{"compound": "Ni21Sn2P1.333B4.667", "space_group": "Fm-3m", "system": "random-alloy phase", "method": "DFT-r2SCAN", "heat of mixing [meV atom⁻¹]": 8.6, "enthalpic interaction parameter [eV per shared site]": 0.240, "net spin magnetization [μB/atom]": 0.04, "crystallographic density Dx [g/cm³]": 8.70, "unit-cell volume increase over the Vegard value [%]": 0.1}
{"compound": "Sc0.5Ti0.5N", "space_group": "Fm-3m", "system": "random-alloy phase", "method": "DFT-r2SCAN", "heat of mixing [meV atom⁻¹]": 9.9, "enthalpic interaction parameter [eV per shared site]": 0.079, "crystallographic density Dx [g/cm³]": 4.86, "unit-cell volume increase over the Vegard value [%]": -0.7}
{"compound": "Hf0.25Zr0.75Se3", "space_group": "P21/m", "system": "random-alloy phase", "method": "r2SCAN+rVV10", "heat of mixing [meV atom⁻¹]": 0.0, "enthalpic interaction parameter [eV per shared site]": 0.000, "crystallographic density Dx [g/cm³]": 6.06, "unit-cell volume increase over the Vegard value [%]": 0.1}
{"compound": "Ni0.75Mg0.25WO4", "space_group": "P2/c", "system": "random-alloy phase", "method": "r2SCAN+U", "heat of mixing [meV atom⁻¹]": 0.5, "enthalpic interaction parameter [eV per shared site]": 0.015, "net spin magnetization [μB/atom]": 0.00, "crystallographic density Dx [g/cm³]": 7.66, "unit-cell volume increase over the Vegard value [%]": 0.0}